DFT results

1. NdNiAl$_4$ [Cmcm]: r²SCAN volume of the conventional unit cell 426.0 Å³, number of atoms in the cell 24
2. Rb2Ce2NpS6 [C2/m]: r²SCAN+rVV10 volume of the conventional unit cell (Z = 2) 688.4 Å³
3. Mg$_2$Zn$_2$SSe$_3$ [R3m]: MACE-MPA-0 (machine-learned potential) volume of the conventional unit cell (hexagonal axes) 588.8 Å³, number of atoms in the cell 24
4. RuCoNiAl$_3$ [P4mm]: SevenNet-0 (machine-learned potential) volume of the conventional unit cell 74.80 Å³, number of formula units Z 1
5. Ag$_2$B$_2$TeSe$_3$ [C2]: HSE volume of the conventional unit cell 322.9 Å³, number of atoms in the cell 16
6. GaAl$_2$P$_3$ [I$\bar{4}$m2]: PET-MAD-S 1.6+D3(BJ) (machine-learned potential) volume of the conventional unit cell 241.7 Å³, number of formula units Z 2
7. Au2PbPSb [Amm2]: GGA-PBEsol volume of the conventional unit cell 504.1 Å³, number of atoms in the cell 20, volume per atom 25.20 Å³
8. SrCa$_2$F$_6$ [P$\bar{3}$1m]: WC volume of the conventional unit cell 150.1 Å³, number of atoms in the cell 9, volume per atom 16.68 Å³
9. PtCd$_3$Se$_3$Te [P4/mmm]: PET-OMat-S (machine-learned potential) volume of the conventional unit cell 186.1 Å³, number of atoms in the cell 8
10. wurtzite AlAs [P63mc]: r²SCAN volume of the conventional unit cell 91.55 Å³, number of atoms in the cell 4
11. Cs$_2$SnCl$_4$I$_2$ [I4/mmm]: HSE volume of the conventional unit cell (18 atoms) 690.2 Å³
12. cubic antiperovskite Ca3GeO [Pm-3m]: r²SCAN volume of the conventional unit cell 104.1 Å³, number of atoms in the cell 5, volume per atom 20.82 Å³
13. HfFePd$_6$ [P4/mmm]: r²SCAN+rVV10 volume of the conventional unit cell (Z = 1) 119.5 Å³
14. BeTe [F-43m]: LAK volume of the conventional unit cell 187.3 Å³, number of atoms in the cell 8, volume per atom 23.41 Å³
15. tetragonal bismuth oxide iodide: r²SCAN volume of the conventional unit cell 154.2 Å³, number of formula units Z 2
16. LiNi2Cu9 [P-3m1]: r²SCAN volume of the conventional unit cell (Z = 1) 134.9 Å³
17. TlScO$_2$ [Pmmn]: r²SCAN+rVV10 volume of the conventional unit cell (8 atoms) 129.4 Å³
18. Y$_3$Ru$_2$Au [P4/mmm]: GGA-PBEsol volume of the conventional unit cell 120.2 Å³, number of atoms in the cell 6
19. Sc$_3$Al$_5$Ir$_4$Co$_2$Ni$_2$ [Pm]: GGA-PBEsol volume of the conventional unit cell (16 atoms) 219.3 Å³
20. Y2InGe2 [P4/mbm]: r²SCAN volume of the conventional unit cell (10 atoms) 228.1 Å³, volume per atom 22.81 Å³
21. YCu$_3$Ga$_2$ [Cmmm]: OFR2 volume of the conventional unit cell (12 atoms) 181.8 Å³, volume per atom 15.15 Å³
22. In3AlSb4 [Amm2]: PET-OMAD-S (machine-learned potential) volume of the conventional unit cell 529.3 Å³, number of atoms in the cell 16, volume per atom 33.08 Å³
23. Sb$_4$TeS$_2$ [R$\bar{3}$m]: r²SCAN+D4 volume of the conventional unit cell (hexagonal axes) 593.5 Å³, number of atoms in the cell 21, volume per atom 28.26 Å³
24. TiNbCu$_3$Al [Amm2]: HSE12s volume of the conventional unit cell 171.1 Å³, number of atoms in the cell 12